Compound	Space group	Theory	Result
AgFe3O6	R3, No. 146	DFT-r2SCAN	density 5.95 g/cm³; energy above competing phases 100 meV/atom; cohesive energy 4.60 eV/atom
Y3Mn3ZnGa2	P-62m, No. 189	DFT-r2SCAN	density 5.71 g/cm³; cohesive energy 3.69 eV/atom; states at Fermi level 0.328 per eV per atom